First-principles data

Calculations on rhombohedral potassium sodium plutonium iodide (K3Na3PuI8) (R-3m, No. 166) with r2SCAN+U yield a magnetization M of 0.40 Bohr magnetons per atom.
Calculations on RbMnScF6 (P312) with r2SCAN+U yield a magnetization M of 0.56 Bohr magnetons per atom.
With DFT (r2SCAN), we obtain for tetragonal intermetallic Ti6ZnIn (P4/mmm, No. 123) a magnetization M of 0.00 Bohr magnetons per atom.
Calculations on tetragonal thorium aluminum silicide (Th2AlSi2) (P4/mbm, No. 127) with DFT (r2SCAN) yield a magnetization M of 0.00 Bohr magnetons per atom.
With r2SCAN+U, we obtain for monoclinic copper nickel rhodium oxide (Cu3Ni2RhO6) (C2/m, No. 12) a magnetization M of 0.17 Bohr magnetons per atom.
Calculations on tetragonal CdCe2N2Se2 (P42/nmc, No. 137) with hybrid DFT (HSE06) yield a magnetization M of 0.00 Bohr magnetons per atom.
Calculations on zinc-blende indium monoarsenide (F-43m, No. 216) with HSE06+D3 yield a magnetization M of 0.00 Bohr magnetons per atom.
With r2SCAN+rVV10, we obtain for Rb2AgU3Se8 (Cm) a magnetization M of 0.36 Bohr magnetons per atom.
Calculations on tetragonal barium tantalum oxide (Ba2TaO4) (I4/mmm, No. 139) with hybrid DFT (HSE06) yield a magnetization M of 0.00 Bohr magnetons per atom.
Calculations on cubic Mg27SSe26 (Fm-3m, No. 225) with r2SCANh yield a magnetization M of 0.00 Bohr magnetons per atom.
Calculations on orthorhombic PtGe2 (platinum digermanide) (Pnnm, No. 58) with optB86b-vdW yield a magnetization M of 0.00 Bohr magnetons per atom.
Calculations on a (0001) thin film of scandium iridium silicide (Sc4Ir2Si) (about 15 Å thick (on the ordered crystal's own axes), with Ti for the outermost Sc) with DFT-PBEsol yield a magnetization M of 0.08 Bohr magnetons per atom.